Simulation summary

crystal	space group	system	theory	remark	result
Ti3Mo13	Amm2	neutral Mo-on-Ti antisite (Mo_Ti) (next to 11 Mo and 3 Ti), calculated in a cell of 32 atoms	GGA-PBEsol	-	electronic density of states near the Fermi level (within about 0.4 eV) 0.587 states/eV per atom
Pd6AuSn12	R-3	neutral Pd vacancy, 38-atom cell	r²SCAN	-	electronic density of states near the Fermi level (within about 0.4 eV) 0.450 states/eV per atom
Rh3PtB4	C222	-	GGA-PBEsol	doubtful: it relaxed to a cell whose proportions differ from the given one's by over 8%	electronic density of states near the Fermi level (within about 0.4 eV) 0.609 states/eV per atom; highest Γ-point phonon frequency of the simulation cell 711.6 1/cm; ΔH_mix relative to PtB (I4/mmm) and RhB (I4/mmm) 44.44 meV per atom
Pb5SnS5Te	P3m1	-	rVV10	-	electronic density of states near the Fermi level (within about 0.4 eV) 0.049 states/eV per atom
PtPd2Cd	Cmmm	-	HSE12s	-	electronic density of states near the Fermi level (within about 0.4 eV) 0.521 states/eV per atom
TaSn2Pt2Se10	P-3m1	+1.6% strain along [1-100], no Poisson relaxation	SCAN+rVV10	-	electronic density of states near the Fermi level (within about 0.4 eV) 0.201 states/eV per atom
Y2ScGaN	P4/mmm	-	GGA-PBEsol	-	electronic density of states near the Fermi level (within about 0.4 eV) 0.435 states/eV per atom
Hf3C2Sn	P63/mmc	Cd substituting for Sn, 1 in 6	HSE	-	electronic density of states near the Fermi level (within about 0.4 eV) 0.199 states/eV per atom
LiBa3Ru2O9	P-3m1	neutral vacancy on the Ba sublattice (V_Ba) (site 2 of 2), calculated in a cell of 30 atoms	r²SCAN+rVV10	-	electronic density of states near the Fermi level (within about 0.4 eV) 0.622 states/eV per atom
Ba3NiRu2Ir3Sb5As	P1	-	r²SCAN+rVV10	-	electronic density of states near the Fermi level (within about 0.4 eV) 0.562 states/eV per atom
Y2InSc3O6	C2/m	-	HSE	-	electronic density of states near the Fermi level (within about 0.4 eV) 0.257 states/eV per atom; highest Γ-point phonon frequency of the simulation cell 644.4 1/cm; ΔH_mix relative to YScO2 (R-3m) and InScO2 (R-3m) 21.75 meV per atom
K4Cu3Ag	Pmm2	-	AM05	-	electronic density of states near the Fermi level (within about 0.4 eV) 0.362 states/eV per atom
Fe8Co2Si	C2/m	-	HSE	-	electronic density of states near the Fermi level (within about 0.4 eV) 0.313 states/eV per atom; spin polarization near the Fermi level -30.50 %; maximum atom-resolved spin moment 2.992 μ_B
Nb10AgAu	C2/m	-	GGA-PBEsol	-	electronic density of states near the Fermi level (within about 0.4 eV) 0.926 states/eV per atom; ΔH_mix relative to Nb5Ag (Cmmm) and Nb5Au (Cmmm) -2.359 meV per atom
Ca2MgRh4As3	P-4m2	Si-for-As substitution (Si_As) (4-fold site), substituted fraction x = 1/12	HSEsol	-	electronic density of states near the Fermi level (within about 0.4 eV) 0.297 states/eV per atom
Hf3N	P6_322	neutral vacancy on the N sublattice (V_N), calculated in a cell of 24 atoms	v2-sregTM	-	electronic density of states near the Fermi level (within about 0.4 eV) 0.605 states/eV per atom
TaTi2C2Si	P-3m1	neutral B interstitial, 48-atom cell	r²SCAN	-	electronic density of states near the Fermi level (within about 0.4 eV) 0.299 states/eV per atom
Ta	Im-3m	Y substituting for Ta, 1 in 32	rev-vdW-DF2	-	electronic density of states near the Fermi level (within about 0.4 eV) 1.326 states/eV per atom
ScCo2NiC	P4/mmm	neutral Co-on-Sc antisite (Co_Sc), calculated in a cell of 30 atoms	SOGGA	-	electronic density of states near the Fermi level (within about 0.4 eV) 0.806 states/eV per atom; spin polarization near the Fermi level -20.86 %; total magnetization of the cell 3.349 μ_B; maximum atom-resolved spin moment 2.053 μ_B
Ca2RuIrSn4	Amm2	Fe substituting for Ir, 1 in 4	r²SCAN	-	electronic density of states near the Fermi level (within about 0.4 eV) 0.440 states/eV per atom; spin polarization near the Fermi level -3.55 %; total magnetization of the cell 2.348 μ_B; maximum atom-resolved spin moment 2.638 μ_B
Ti6PtGe2	P-62m	neutral vacancy on the Ti sublattice (V_Ti) (13-fold site), calculated in a cell of 27 atoms	r²SCAN	-	electronic density of states near the Fermi level (within about 0.4 eV) 1.049 states/eV per atom
Ta3Ni	Pm-3n	Sc-for-Ta substitution (Sc_Ta), substituted fraction x = 1/24	HSE	-	electronic density of states near the Fermi level (within about 0.4 eV) 0.616 states/eV per atom
β-MoB	Cmcm	-	GGA-PBEsol	-	electronic density of states near the Fermi level (within about 0.4 eV) 0.433 states/eV per atom
Mg3YNi8	R3m	Cd-for-Mg substitution (Cd_Mg) (next to 4 Mg and 12 Ni), substituted fraction x = 1/12	GGA-PBEsol	-	electronic density of states near the Fermi level (within about 0.4 eV) 0.921 states/eV per atom